DFT results

r2SCAN+rVV10 predicts that C10H14MnO9 in P-1 has a slope of Eg versus pressure of -168 meV/GPa, a computed dE_g/d ln V of 3.60 eV, a computed volume deformation potential of the minimum direct band gap of 3.54 eV, a volume scaling exponent of the magnetic moment of 0.01 and a bulk modulus of 21.5 GPa.